- Tl2GeF6 (thallium hexafluorogermanate) (space group P-3m1): r²SCAN unit cell volume (9 atoms) 142.8 Å³
- PbMoF6 (space group R-3m): r²SCAN unit cell volume (hexagonal axes) 331.9 Å³, number of atoms in the cell 24
- RbAg4In6 (space group P-6m2): r²SCAN unit cell volume (Z = 1) 267.2 Å³, volume per atom 24.29 Å³
- CaC4Se4 (space group I41/amd): SevenNet-0+D3(BJ) (machine-learned potential) unit cell volume 940.6 Å³, number of atoms in the cell 36